Calculated properties

r2SCAN predicts that Ni₁₁Zr₉ (I4/m) has a net magnetic moment of 0.00 μB per formula unit.
PBE predicts that manganese chromate (Cmmm) has a total magnetic moment per formula unit of 0.00 μB.